Simulation summary

Within r²SCAN, tetragonal MnIn3P4 (I-42m) is found to have a net magnetization of 0.5 μB per atom.
Within r²SCAN, hexagonal MgNiPt2B (P-62m) is found to have a net magnetization of 0.0 μB per atom.
monoclinic LiHf2N3 (C2/m) was studied in optB86b-vdW, where its net magnetization equals 0.0 μB per atom.
Within r²SCAN, rhombohedral Li5Ga2 (R-3m) is found to have a net magnetization of 0.0 μB per atom.
hexagonal SrI2 (P63/m) was studied in r²SCAN+rVV10, where its net magnetization equals 0.0 μB per atom.
trigonal Mg2SBr2 (P-3m1) was studied in r²SCAN+rVV10, where its net magnetization equals 0.0 μB per atom.
Within HSE06, rhombohedral CoFeF6 (R-3) is found to have a net magnetization of 0.1 μB per atom.
rhombohedral CaPt2Al (R-3m) was studied in PBE, where its net magnetization equals 0.0 μB per atom.
cubic RhPtAl2 (Fm-3m) was studied in r²SCAN, where its net magnetization equals 0.0 μB per atom.
Within r²SCAN, pyrite-type SnO2 is found to have a net magnetization of 0.0 μB per atom.
Within r²SCAN, tetragonal RaFe2S4 (I422) is found to have a net magnetization of 0.0 μB per atom.
Within PBE, tetragonal AgRh (P4/mmm) is found to have a net magnetization of 0.4 μB per atom.
orthorhombic Cs2Zn(N3)4 (Pca21) was studied in r²SCAN, where its net magnetization equals 0.0 μB per atom.
orthorhombic AmCrB4 (Cmmm) was studied in r²SCAN, where its net magnetization equals 0.0 μB per atom.
trigonal Mn5SbTe8 (P3m1) was studied in r²SCAN+rVV10, where its net magnetization equals 0.0 μB per atom.
monoclinic Rb5AuSn4 (Cm) was studied in r²SCAN, where its net magnetization equals 0.0 μB per atom.
LiClO4 (I41/amd) was studied in rev-vdW-DF2, where its net magnetization equals 0.0 μB per atom.
Within r²SCAN, cubic NbMo3Re4 (Im-3m) is found to have a net magnetization of 0.0 μB per atom.
cubic LiNi3O4 (Pm-3m) was studied in r²SCAN+U (remark: the magnetic order is undecided), where its net magnetization equals 0.2 μB per atom.
lambda-Ta2O5 was studied in r²SCAN, where its net magnetization equals 0.0 μB per atom.
Within r²SCAN+U+rVV10, Rb2V2HCl5 (Amm2) is found to have a net magnetization of 0.6 μB per atom.
monoclinic BaGe2 (C2) was studied in r²SCAN, where its net magnetization equals 0.0 μB per atom.
orthorhombic Ni2SiP (Pmn21) was studied in PBEsol, where its net magnetization equals 0.0 μB per atom.
orthorhombic ThNTe2 (Cmcm) was studied in rev-vdW-DF2, where its net magnetization equals 0.0 μB per atom.
hexagonal YbGaAl (P63mc) was studied in r²SCAN, where its net magnetization equals 0.0 μB per atom.
orthorhombic SrCo3O6 (C2221) was studied in r²SCAN+U, where its net magnetization equals 0.0 μB per atom.
trigonal NaLaSnI3Br3 (P3) was studied in PBE, where its net magnetization equals 0.0 μB per atom.
Within r²SCAN+rVV10, monoclinic PtTcCl6 (C2/m) is found to have a net magnetization of 0.0 μB per atom.
Within PBE, CsBaICl2 (Pnma) is found to have a net magnetization of 0.0 μB per atom.
Within r²SCAN, O3-NaCoO2 (R-3m) is found to have a net magnetization of 0.0 μB per atom.
orthorhombic W7Ir11Zn2 (Pmm2) was studied in PBE, where its net magnetization equals 0.0 μB per atom.
monoclinic RbInO (C2/m) was studied in optB86b-vdW, where its net magnetization equals 0.0 μB per atom.